DFT-HSE06 run on cubic BAs (F-43m), Si on As's site finished: net spin moment (charge -1) = 0 μB
DFT-HSE06 run on AgAu2Pb intermetallic (Cmc21), keeping the AgAu2Sn lattice (remark: doubtful) finished: density of states within about 0.2 eV of the Fermi level = 0.269 states/eV per atom
r2SCAN+U+rVV10 run on sodium titanium bromide NaTiBr4 (P2/m) finished: mean Bader charge (Na) = 0.87 e, mean Bader charge (Ti) = 1.80 e, mean Bader charge (Br) = -0.67 e
DFT-r2SCAN run on Mg3NF3 (Pm-3m), V_F× defect, under fluorine-rich conditions finished: unrelaxed formation energy = 6.95 eV, change of net moment = 1 μB